Computed values

r2SCAN predicts that BaCu$_9$Ge$_4$ in No. 140 (remark: metallic, and in good metals electrons carry most of the heat) has a K/G of 1.89, a longitudinal wave velocity of 4.91 km s⁻¹, a transverse wave speed c$_T$ of 2.73 km s⁻¹, an average sound velocity of 3.04 km s⁻¹, a characteristic Debye temperature Θ of 370 K and a glass limit of κ$_{lat}$ of 0.96 W/m·K.
r²SCAN+rVV10 predicts that C8H8Cl2O4S in P-1 has a K/G of 1.82, a longitudinal wave velocity of 3.57 km s⁻¹, a transverse wave speed c$_T$ of 2.01 km s⁻¹, an average sound velocity of 2.23 km s⁻¹, a characteristic Debye temperature Θ of 300 K and a glass limit of κ$_{lat}$ of 0.86 W/m·K.